Calculated properties

Calculations on electrons in the conduction band of monoclinic CaSn(PO₄)₂ [C2/m] with HSE06 + spin-orbit coupling yield a highest power factor over relaxation time (300 K) of 3.4 ×10¹⁰ W/(m K² s), a highest power factor over relaxation time (600 K) of 9.1 ×10¹⁰ W/(m K² s) and a highest power factor over relaxation time (900 K) of 17 ×10¹⁰ W/(m K² s).

Calculations on hexagonal ScPt₂Zn₃ [P6/mmm] with DFT-r2SCAN yield a resistivity times mean free path, ρλ (along c) of 6.594 10⁻¹⁶ Ω m².

With DFT-r2SCAN, we obtain for tetragonal BaRh₄Si₄ [I4/m] a volume of 17.4 Å³ per atom.

Calculations on tetragonal MnAu₄ [I4/mmm] with DFT-r2SCAN yield a sizes of spin moments (with spin-orbit coupling, Mn) of 4.14 μB.

Calculations on orthorhombic Y₂AuZn₅ [Cmcm] with DFT-r2SCAN yield a states at Fermi level with spin-orbit coupling of 0.48 per eV per atom.

With r2SCAN+rVV10, we obtain for rhombohedral AcNb₆Cl₁₈ [R-3] a net spin moment (with spin-orbit coupling) of 1.00 μB per formula unit.

Calculations on tetragonal Sc₂InGe₂ [P4/mbm] with DFT-r2SCAN yield an interband ε2 (0.5 eV) of 48, an interband ε2 (0.75 eV) of 35, an interband ε2 (1 eV) of 28, an interband ε2 (1.25 eV) of 28, an interband ε2 (1.5 eV) of 25 and an interband ε2 (2 eV) of 27.

With r2SCAN+rVV10, we obtain for a CsBr(110) (Pm-3m)/Dy₂O₃(110) (Ia-3) junction a work of separation of 0.504 J/m², a shortest distance across of 2.88 Å and an interface dipole of -0.0592 eV.

Calculations on Fr6Rb2Cu5Ag3 [Fmmm] with DFT-r2SCAN yield a calculated band gap of 0.00 eV.

With DFT-PBEsol, we obtain for the (110) surface of ScCoPdAl [F-43m] (8.7 Å film) a net moment of 0.00 μB per atom.

With r2SCAN+rVV10, we obtain for In2SiSe5 [P21/c] a net moment of 0.00 μB per atom.

Calculations on tetragonal SrTiO₃ [P4mm] with DFT-r2SCAN yield a total infrared intensity of 10193 km/mol and a highest polar longitudinal frequency of 781 cm-1.

With DFT-r2SCAN, we obtain for tetragonal Ni₅InGa₂ [I4/mmm] an electrons per atom (filled shells, Ni 3d) of 8.9, a band centre from the Fermi level (filled shells, Ni 3d) of -1.89 eV, an electrons per atom (filled shells, In 5s) of 1.2, a band centre from the Fermi level (filled shells, In 5s) of -6.81 eV, an electrons per atom (filled shells, In 5p) of 2.4 and a band centre from the Fermi level (filled shells, In 5p) of -3.93 eV.

Calculations on monoclinic W₅Mo₇ [P2/m] with DFT-r2SCAN (remark: metallic, and in good metals electrons carry most of the heat) yield an electronic thermal conductivity by Wiedemann Franz at 300 K of 130 W/(m K), a bulk over shear modulus of 2.06, a longitudinal sound speed of 5.87 km/s, a transverse sound speed of 3.19 km/s, a mean sound speed of 3.56 km/s, a Debye temperature of 422 K and a minimum lattice thermal conductivity of 1.1 W/(m K).

With DFT-r2SCAN, we obtain for orthorhombic Y₂PtAuGa₄ [Amm2] a reflectance (450 nm) of 51 %, a reflectance (550 nm) of 53 %, a reflectance (633 nm) of 55 % and a reflectance (650 nm) of 55 %.

Calculations on monoclinic K₂Zn₃(SeO₃)₄ [C2/c] with DFT-HSE06 yield a calculated band gap of 5.68 eV.

With DFT-r2SCAN, we obtain for Ni3Sb [Pm-3m] a permittivity at 633 nm (ε1) of -9.2 and a permittivity at 633 nm (ε2) of 20.

Calculations on orthorhombic Mg₂Pd₆P [Immm] with DFT-r2SCAN yield a permittivity at 633 nm (ε1) of -6.2 and a permittivity at 633 nm (ε2) of 12.

Calculations on orthorhombic Cu₅Ag [Cmmm] with DFT-r2SCAN yield an interband ε2 (3 eV) of 6.3 and an interband ε2 (5 eV) of 5.9.

Calculations on electrons in the conduction band of rhombohedral YSc(BO₃)₂ [R-3] with r2SCAN + spin-orbit coupling yield a Seebeck coefficient at 900 K (doping 1e+18 per cm³) of -795 μV/K, a Seebeck coefficient at 900 K (doping 1e+19 per cm³) of -596 μV/K, a Seebeck coefficient at 900 K (doping 1e+20 per cm³) of -398 μV/K and a Seebeck coefficient at 900 K (doping 1e+21 per cm³) of -204 μV/K.

With DFT-r2SCAN, we obtain for merwinite (Ca₃MgSi₂O₈) an energy above hull of 17 meV/atom, a cohesive energy of 6.11 eV/atom and a density of 3.33 g/cm³. Experiment gives it a density of 3.33 g/cm³ (merwinite).

Calculations on Ag3Fe(AsO4)2 [C2/m] with GW (G0W0@r2SCAN) yield a calculated band gap of 2.87 eV.

Calculations on monoclinic CsCOF₃ [P2₁/c] with DFT-HSE06 yield a calculated least direct gap of 8.06 eV and a calculated band gap with spin-orbit coupling of 8.01 eV.

Calculations on triclinic Na₃Gd(PO₄)₂ [P-1] with DFT-r2SCAN yield a magnetisation of 0.48 T.